Simulation summary

SrHgO2 [R-3m], -1.5% biaxial strain in the (0001) plane by PBEsol => K0 68 GPa
LaB6 [Pm-3m] by PBEsol => DOS within ~0.2 eV of EF 0.130 states/eV per atom
HfSn2SeS5 [P3m1] by r2SCAN+rVV10 => ρ_calc 5.19 g cm⁻³, formation energy ΔEcp relative to the most competing phases 31 meV per atom, cohesion energy 4.43 eV atom⁻¹
Mg4Te3Se [P-4m2] by r2SCAN+rVV10 => enthalpy of formation -1.12 eV atom⁻¹
γ-Be2(BO3)F by r2SCAN+rVV10 => enthalpy of formation -3.03 eV atom⁻¹
delafossite CuGaO2 [R-3m], at 20 GPa by PBEsol => elastic stiffness c33 690.7 GPa, elastic stiffness c44 14.36 GPa, Hill-averaged Poisson ratio 0.394
SrCd3O4 [Pm-3m] by PBEsol => ρ_calc 7.264 g cm⁻³, average nearest-neighbor distance 2.408 Å, a 4.817 Å, average bond length from Cd to its 6 closest atoms 2.408 Å, average bond length from Sr to its 6 closest atoms 2.408 Å
Cd2STe [R-3m] by PBE => DOS within ~0.2 eV of EF 0.251 states/eV per atom, ⟨vF⟩ 5.172 10⁵ m/s
TlScOF2 [P4/mmm] by r2SCAN, of the electrons alone, at long wavelengths => refractive index n 2.039, birefringence 0.141
wurtzite zinc monosulfide (11-20) [P63mc], 7.6 Å film by PBE+D4 => E_vac − E_VBM 6.18 eV; vs experiment: ZnS (phase not stated): surface ionisation energy 7.6 eV
Ni3Be2Si3 [R3m] by r2SCAN => electron-phonon resistivity at 300 K 9.6 micro-ohm cm
CaPtBe [P63/mmc] by r2SCAN => theoretical bandgap energy 0.00 eV
marcasite-type ruthenium diarsenide [Pnnm], -1.5% biaxial strain in the (100) plane by HSE06@PBE => theoretical smallest direct gap 1.311 eV
RhNiAl2 [P4/mmm] by PBEsol => lowest zone-centre optic mode frequency (negative when imaginary) 154.2 1/cm, e-ph resistivity at room temperature (I ∥ ab) 9.288 micro-ohm cm, phonon-limited resistivity along the c axis at room temperature 11.32 micro-ohm cm, electron-phonon mass enhancement parameter λ 0.265, mean free path le of conduction electrons at room temperature 17.81 nm
Na2Au2In [P4/mbm] by r2SCAN => ρ_calc 8.05 g cm⁻³, cohesion energy 2.61 eV atom⁻¹, electronic DOS g(EF) 0.29 per eV per atom
β-stannous telluride, at 6 GPa by PBE (remark: without LO-TO splitting) => maximum zone-center phonon frequency (no LO-TO splitting) 67 1/cm; vs experiment: SnTe (rock salt, Fm-3m) at ambient pressure: zone-centre TO phonon 3.2 meV, or 25.8 cm⁻¹ (4 K)